First-principles data

formula, space group, theory, result
WRh3Al2, P4/mmm, PET-OMat-S (machine-learned potential), volume of the unit cell (Z = 1) 83.59 Å³
LiMg2, P-3m1, DFT (LDA), volume of the unit cell 124.0 Å³; number of formula units Z 2
Ir2CuSn, Fm-3m, DFT-r2SCAN, volume of the unit cell (16 atoms) 237.7 Å³; volume per atom 14.86 Å³
wurtzite SiGe, P63mc, DFT (LDA), volume of the unit cell (4 atoms) 82.27 Å³
Na2AuP, Cmcm, DFT-PBE, volume of the unit cell (Z = 4) 354.2 Å³; volume per atom 22.14 Å³
Pb2HfRuO6, P4/mmm, DFT-PBEsol, volume of the unit cell 130.5 Å³; number of formula units Z 1
Mg2ZrO4, C2/m, DFT-r2SCAN, volume of the unit cell 180.2 Å³; number of atoms in the cell 14
TiSnPtSe6, Cm, r2SCAN+D3(BJ), volume of the unit cell (18 atoms) 417.4 Å³
TaW3Ni2, Cmmm, MACE-MPA-0 (machine-learned potential), volume of the unit cell (Z = 2) 174.8 Å³
Sr3MnTa2O9, P-3m1, r2SCAN+U, volume of the unit cell 199.3 Å³; number of atoms in the cell 15
Rh5Ge4, R3, DFT-PBEsol, "volume of the unit cell (hexagonal axes, Z = 9) 1187 Å³"
Ba7Sn3N2, Cmmm, DFT-r2SCAN, volume of the unit cell 816.5 Å³; number of atoms in the cell 24